When the AgZn₄(110) surface (#87) (4.3 Å thick) is calculated with HSE (remark: doubtful), the density of states within about 0.2 eV of the Fermi level is 0.347 states/eV per atom.
We ran r²SCAN on LaYIrPd (#216) and found that its reflectance (450 nm) is 47 %, its reflectance (550 nm) is 47 %, its reflectance (633 nm) is 50 % and its reflectance (650 nm) is 51 %.
We ran SevenNet-l3i5 (machine-learned potential) on Mn2AlGe (I4mm) and found that its volume is 14.1 Å³/atom.
When Ba₂CoGe₂O₇ (#113) is calculated with r²SCAN+U, the elastic constant (C11) is 126 GPa, the elastic constant (C12) is 69.3 GPa, the elastic constant (C13) is 57.5 GPa, the elastic constant (C33) is 124 GPa, the elastic constant (C44) is 33.9 GPa and the elastic constant (C66) is 38.2 GPa.
We ran r²SCAN on Hf₂Pd₂Cu₂InGa (#115) and found that its states at the Fermi level is 0.34 per eV per atom.
We ran r²SCAN+rVV10 on a-Hf₀.₄₆Si₀.₃₉La₀.₁₅O₁.₉₃ (remark: a learned potential made the glass) and found that its density is 6.019 g/cm³, its Young's modulus is 94.718 GPa, its mean coordination of the cations is 5.495, its mean bond length is 2.049 Å and its formation energy is -3.422 eV/atom.
When Li on Mg's site in MgHfN2 (I41/amd) (in the growth that favours it most) is calculated with r²SCAN with HSE06 band edges, the formation energy with Fermi level in mid gap is 1.00 eV.
When PtCu5Zn6 (Cmmm) is calculated with r²SCAN, the interband ε2 (3 eV) is 9.6 and the interband ε2 (5 eV) is 6.3.
We ran r²SCAN+rVV10 with HSE06 band edges on the Sᵢ defect in BiInS₃ (#62) (remark: further charges may be stable) and found that its emission width at 300 K (electron capture at charge +4) is 0.46 eV.
We ran r²SCAN on Cu₅GeP (#123) and found that its permittivity at 633 nm (ε1) is -0.78 and its permittivity at 633 nm (ε2) is 8.8.
When the distorted inverse spinel LiCuVO₄(001) surface (a half layer of Li termination above 2 O, from the bulk band edges) is calculated with HSE, the surface electron affinity is 4.47 eV.
We ran r²SCAN+U+rVV10 on Cu₂Br₃Cl (#12) and found that its net moment is 0.00 μB/atom.